At the MACE-MPA-0 (machine-learned potential) level, Al4In2N3P3 (Cm) shows a unit cell volume (Z = 2) of 398.2 Å³ and a volume per atom of 16.59 Å³. At the r2SCAN level, MnFeZn6 intermetallic (P4/mmm) shows a unit cell volume of 107.5 Å³ and a number of formula units Z of 1. At the r2SCAN+rVV10 level, BiRa3BO3 (R3m) shows a unit cell volume (hexagonal axes) of 638.2 Å³ and a number of formula units Z of 3. At the optB86b-vdW level, lithium hydroxide (P4122) shows a unit cell volume of 93.60 Å³, a number of formula units Z of 4 and a volume per atom of 7.800 Å³.